AgCuAl2 (space group P4mm, tetragonal) by LDA -> volume of the conventional unit cell 58.05 Å³, number of atoms in the cell 4, volume per atom 14.51 Å³
chalcopyrite CuAlSe2 by B3LYP -> volume of the conventional unit cell 366.6 Å³, number of formula units Z 4, volume per atom 22.91 Å³
MgAlCrO4 (space group P-4m2, tetragonal) by r2SCANh -> volume of the conventional unit cell 274.7 Å³, number of formula units Z 4
rock-salt LuS by MACE-MPA-0 (machine-learned potential) -> volume of the conventional unit cell (8 atoms) 157.8 Å³
Cu2BiAlOSe3 (space group P1, triclinic) by HSE -> volume of the conventional unit cell 166.9 Å³, number of formula units Z 1, volume per atom 20.86 Å³
LaCo2GeSi (space group I4mm, tetragonal) by r2SCAN+rVV10 -> volume of the conventional unit cell 163.2 Å³, number of formula units Z 2
Ga4PAsSb2 (space group Pmm2) by r²SCAN -> volume of the conventional unit cell 200.0 Å³, number of formula units Z 1, volume per atom 25.00 Å³
Sn5Ge3O8 (space group Cm, monoclinic) by rev-vdW-DF2 (remark: doubtful: the cell's symmetry or starting geometry may have kept it from a lower structure) -> volume of the conventional unit cell 535.1 Å³, number of formula units Z 2
Rb2Hg2Te2Se (space group C2/m, monoclinic) by r2SCAN+rVV10 -> volume of the conventional unit cell (14 atoms) 506.1 Å³
cristobalite-type PNO (space group I2_12_12_1, orthorhombic) by PET-MAD-S 1.6 (machine-learned potential) -> volume of the conventional unit cell 149.5 Å³, number of formula units Z 4
TcMn6Os (space group P-6m2, hexagonal) by GGA-PBEsol -> volume of the conventional unit cell 90.16 Å³, number of atoms in the cell 8
Na3In2Sb3 (space group Cmcm, orthorhombic) by r2SCAN+rVV10 -> volume of the conventional unit cell 957.4 Å³, number of atoms in the cell 32
In6SnBi2 (space group C2/m) by r2SCAN+rVV10 -> volume of the conventional unit cell (18 atoms) 508.5 Å³
K2TaBr6 (space group Fm-3m, cubic) by GGA-PBEsol -> volume of the conventional unit cell 1100 Å³, number of formula units Z 4, volume per atom 30.55 Å³
LaMgNi2 (space group Pmma, orthorhombic) by r²SCAN -> volume of the conventional unit cell 155.4 Å³, number of atoms in the cell 8, volume per atom 19.43 Å³
Zr3Cr2C2N3 (space group I4mm, tetragonal) by PET-OMat-S (machine-learned potential) -> volume of the conventional unit cell (Z = 2) 227.2 Å³, volume per atom 11.36 Å³